Simulation summary

At the r²SCAN level, hexagonal lanthanum copper antimonide (LaCuSb) in P-6m2 shows an energy above the hull (EAH) of 124 meV per atom, an energy of cohesion of 4.36 eV atom⁻¹, a density of states at the Fermi energy of 0.73 per eV per atom, an unenhanced Sommerfeld coefficient γ of 5.13 mJ/(mol K²), a D_calc of 7.21 g/cc and a formation energy E_f calculated with spin–orbit coupling (SOC) of -0.899 eV atom⁻¹.
According to PBEsol+DMFT, tetragonal Ru-Pd-Al compound RuPdAl₂ in P4/mmm has a coefficient of the T-linear term in the electronic heat capacity of 2.012 mJ/(mol K²).
At the r²SCAN level, orthorhombic Ta-Ni-Rh compound Ta₆NiRh₅ in Immm shows an energy above the hull (EAH) of 45 meV per atom, an energy of cohesion of 7.07 eV atom⁻¹, a density of states at the Fermi energy of 0.72 per eV per atom, an unenhanced Sommerfeld coefficient γ of 20.4 mJ/(mol K²), a D_calc of 14.95 g/cc and a formation energy E_f calculated with spin–orbit coupling (SOC) of -0.444 eV atom⁻¹.
At the PBEsol+DMFT level, monoclinic Hf-Zr-Co-Cd compound HfZrCo₂Cd in C2 shows a coefficient of the T-linear term in the electronic heat capacity of 13.035 mJ/(mol K²).
According to PBEsol, chalcopyrite MgSnAs₂ has a lowest ω_opt(Γ) (< 0 if imaginary) of 56.91 1/cm, a linear CTE α_avg (300 K) of 3.258 10⁻⁶/K, a mean Gruneisen parameter ⟨γ⟩ (300 K) of 0.356, a Cp(300 K) of 93.44 J/(mol K) and an entropy (298.15 K) of 143.36 J/(mol K).
According to r²SCAN, orthorhombic HfTi₂NiCu₂Al₃ in Amm2 has an energy above the hull (EAH) of 34 meV per atom, an energy of cohesion of 4.79 eV atom⁻¹, a density of states at the Fermi energy of 0.42 per eV per atom, an unenhanced Sommerfeld coefficient γ of 8.91 mJ/(mol K²), a D_calc of 6.70 g/cc and a formation energy E_f calculated with spin–orbit coupling (SOC) of -0.458 eV atom⁻¹.
According to r²SCAN+rVV10, Na3BaSr2Sb3 in Amm2 has a molar heat capacity at constant volume at 50 K of 107.1 J/(mol K), a molar heat capacity at constant volume at 100 K of 178.2 J/(mol K), a molar heat capacity at constant volume at 200 K of 211.5 J/(mol K), a molar heat capacity at constant volume at 298 K of 218.7 J/(mol K), a molar heat capacity at constant volume at 600 K of 223.2 J/(mol K) and a molar heat capacity at constant volume at 1000 K of 224.1 J/(mol K).
At the r²SCAN level, orthorhombic CuAsSe in Pbcn shows a vibrational entropy at 50 K of 14.1 J/(mol K), a vibrational entropy at 100 K of 40.2 J/(mol K), a vibrational entropy at 200 K of 81.6 J/(mol K), a vibrational entropy at 298 K of 109.2 J/(mol K), a vibrational entropy at 600 K of 160.2 J/(mol K) and a vibrational entropy at 1000 K of 198.0 J/(mol K).
At the r²SCAN level, monoclinic lead chromium selenide (PbCr₅Se₈) in C2/m shows an energy above the hull (EAH) of 9 meV per atom, an energy of cohesion of 3.69 eV atom⁻¹, a density of states at the Fermi energy of 0.19 per eV per atom, an unenhanced Sommerfeld coefficient γ of 6.3 mJ/(mol K²), a D_calc of 5.96 g/cc and a formation energy E_f calculated with spin–orbit coupling (SOC) of -0.790 eV atom⁻¹.
At the r²SCAN+rVV10 level, rhombohedral CrTeS in R-3m shows an energy above the hull (EAH) of 119 meV per atom, an energy of cohesion of 3.71 eV atom⁻¹, a density of states at the Fermi energy of 0.36 per eV per atom, an unenhanced Sommerfeld coefficient γ of 2.55 mJ/(mol K²), a D_calc of 5.29 g/cc and a formation energy E_f calculated with spin–orbit coupling (SOC) of -0.596 eV atom⁻¹.
In experiments on CaTiO3 (Pnma), the heat capacity is 97.65 J/(mol K) (298 K) and the standard entropy is 93.7 J/(mol K) (298 K). In experiments on CaTiO3 (orthorhombic perovskite, Pnma), the linear thermal expansion coefficient is 11 10⁻⁶/K (293 K, average over axes) and the Grüneisen parameter is 1.7 (293 K). According to PET-OMAD-S (machine-learned potential), rhombohedral calcium titanate (CaTiO3) in R-3 has a linear CTE α_avg (300 K) of 7.715 10⁻⁶/K, a mean Gruneisen parameter ⟨γ⟩ (300 K) of 1.196, a Cp(300 K) of 97.30 J/(mol K) and an entropy (298.15 K) of 90.10 J/(mol K).
According to r²SCAN, amorphous Zr-B-Si alloy (17 at.% B and 9 at.% Si, balance Zr) (remark: a learned potential made the glass) has a phonon entropy at 300 K of 3.81 k_B per atom and an energy of zero-point motion of 38.5 meV per atom.
According to PBEsol+DMFT, orthorhombic Ta-Rh compound TaRh₂ in Cmmm (-0.75% equibiaxial strain in (100)) has a coefficient of the T-linear term in the electronic heat capacity of 3.300 mJ/(mol K²).
At the r²SCAN level, RbFeZrS3 in Cmcm shows an energy above the hull (EAH) of 0.0 meV per atom, an energy of cohesion of 4.77 eV atom⁻¹, a density of states at the Fermi energy of 0.23 per eV per atom, an unenhanced Sommerfeld coefficient γ of 3.30 mJ/(mol K²) and a D_calc of 3.96 g/cc.
At the r²SCAN level, orthorhombic Ni₂GeSi in Pmn2₁ shows an energy above the hull (EAH) of 36 meV per atom, an energy of cohesion of 4.82 eV atom⁻¹, a density of states at the Fermi energy of 0.27 per eV per atom, an unenhanced Sommerfeld coefficient γ of 2.52 mJ/(mol K²) and a D_calc of 7.19 g/cc.
According to PBEsol+DMFT, tetragonal W-Mo-Cu-Al compound W₃MoCu₂Al₁₀ in P4/mmm has a coefficient of the T-linear term in the electronic heat capacity of 4.50 mJ/(mol K²).
As measured, Eu3Ga2As4 (C2/c) has a density of 6.327 g/cm³ (monoclinic, single crystal, 200 K, calculated from X-ray cell). At the r²SCAN+rVV10 level, monoclinic europium gallium arsenide (Eu₃Ga₂As₄) in C2/c shows an energy above the hull (EAH) of 31 meV per atom, an energy of cohesion of 3.89 eV atom⁻¹, a density of states at the Fermi energy of 0.07 per eV per atom, an unenhanced Sommerfeld coefficient γ of 1.44 mJ/(mol K²) and a D_calc of 6.54 g/cc.
According to r²SCAN, La3Ge5 in Cmcm has an energy above the hull (EAH) of 50 meV per atom, an energy of cohesion of 4.70 eV atom⁻¹, a density of states at the Fermi energy of 0.65 per eV per atom, an unenhanced Sommerfeld coefficient γ of 12.16 mJ/(mol K²) and a D_calc of 6.76 g/cc.
At the PBEsol+DMFT level, Zr2TaVGe2 in Immm shows a coefficient of the T-linear term in the electronic heat capacity of 8.454 mJ/(mol K²).
At the r²SCAN level, orthorhombic calcium manganese tungsten nitride (Ca₂MnWN₄) in Pmn2₁ shows a molar heat capacity at constant volume at 50 K of 26.4 J/(mol K), a molar heat capacity at constant volume at 100 K of 68.8 J/(mol K), a molar heat capacity at constant volume at 200 K of 124.0 J/(mol K), a molar heat capacity at constant volume at 298 K of 152.8 J/(mol K), a molar heat capacity at constant volume at 600 K of 184.8 J/(mol K) and a molar heat capacity at constant volume at 1000 K of 193.6 J/(mol K).
At the PBEsol+DMFT level, orthorhombic Ta-Pd compound Ta₂Pd in Fmmm shows a coefficient of the T-linear term in the electronic heat capacity of 5.298 mJ/(mol K²).
According to r²SCAN, trigonal Ba-Ir-Ga compound Ba₂IrGa₆ in P-3m1 has an energy above the hull (EAH) of 110 meV per atom, an energy of cohesion of 3.59 eV atom⁻¹, a density of states at the Fermi energy of 0.39 per eV per atom, an unenhanced Sommerfeld coefficient γ of 8.19 mJ/(mol K²), a D_calc of 6.85 g/cc and a formation energy E_f calculated with spin–orbit coupling (SOC) of -0.455 eV atom⁻¹.
According to r²SCAN, tetragonal La-Pd-Au-Ga compound La₂PdAu₄Ga₃ in P-4m2 has an energy above the hull (EAH) of 75 meV per atom, an energy of cohesion of 4.12 eV atom⁻¹, a density of states at the Fermi energy of 0.56 per eV per atom, an unenhanced Sommerfeld coefficient γ of 13.1 mJ/(mol K²), a D_calc of 10.95 g/cc and a formation energy E_f calculated with spin–orbit coupling (SOC) of -0.727 eV atom⁻¹.
According to PBEsol, YNbO4 in I41/amd has a lowest ω_opt(Γ) (< 0 if imaginary) of 84.75 1/cm, a mean clamped-ion dielectric constant of 4.087, a linear CTE α_avg (300 K) of 3.377 10⁻⁶/K, a mean Gruneisen parameter ⟨γ⟩ (300 K) of 0.612, a Cp(300 K) of 116.34 J/(mol K) and an entropy (298.15 K) of 132.30 J/(mol K).